First-principles data

glassy Ca70Mg10Zr20 / DFT (r2SCAN) (remark: a learned potential made the glass; the alloy has partly unmixed) / Kubo-Greenwood resistivity at 300 K: 115 μΩ cm
monoclinic AlVO4 in C2/m, conduction electrons / HSE06+SOC / highest power factor over relaxation time (300 K): 41 ×10¹⁰ W/(m K² s) / highest power factor over relaxation time (600 K): 56 ×10¹⁰ W/(m K² s) / highest power factor over relaxation time (900 K): 58 ×10¹⁰ W/(m K² s)
Pt8In2Sb in P4/mmm / DFT (r2SCAN) / states at the Fermi level per eV per atom of its element (Pt 5d): 0.54 / states at the Fermi level per eV per atom of its element (In 5s): 0.11 / states at the Fermi level per eV per atom of its element (In 5p): 0.092 / states at the Fermi level per eV per atom of its element (Sb 5s): 0.014 / states at the Fermi level per eV per atom of its element (Sb 5p): 0.21
rhombohedral SrIrF6 in R-3 / DFT (r2SCAN) / Curie temperature: 0.73 K / mean field temperature: 0.98 K / Curie Weiss temperature: 0.98 K / magnon bandwidth: 1.0 meV / spin wave stiffness: 2.4 meV Å² / exchange stiffness: 0.01 pJ/m
orthorhombic CeNiC2 in Amm2 / BLYP / volume: 13.9 Å³ per atom
orthorhombic MnMoTeO6 in P21212, (0 0 1)-oriented surface, 2 O termination above Mo, from the bulk band edges / r²SCAN+U+rVV10 / surface ionization energy: 7.26 eV
monoclinic La4NSe2S in P2/m / r²SCAN+rVV10 / interband ε2 (3 eV): 2.7 / interband ε2 (5 eV): 5.8
Fe2Pt2O7 in Fd-3m / hybrid DFT (HSE06) / calculated band gap: 2.68 eV
monoclinic ordered Sr0.2Ca0.8O in C2/m, conduction electrons / r²SCAN+SOC / Seebeck coefficient at 900 K (doping 1e+18 per cm³): -672 μV/K / Seebeck coefficient at 900 K (doping 1e+19 per cm³): -474 μV/K / Seebeck coefficient at 900 K (doping 1e+20 per cm³): -279 μV/K / Seebeck coefficient at 900 K (doping 1e+21 per cm³): -108 μV/K
orthorhombic ScZrPt4Si2 in Amm2 / DFT (r2SCAN) / colour CIELAB (L*): 77 / colour CIELAB (a*): -2 / colour CIELAB (b*): -1 / colour CIELAB (C*): 2
monoclinic Pd5Pt5Cu2 in C2/m / DFT (r2SCAN) / reflectance (450 nm): 67 % / reflectance (550 nm): 72 % / reflectance (633 nm): 75 % / reflectance (650 nm): 75 %
trigonal Sc3ZnGa2 in P-3m1 / DFT (r2SCAN) / field gradient Vzz (Zn): 0.01 ×10²¹ V/m²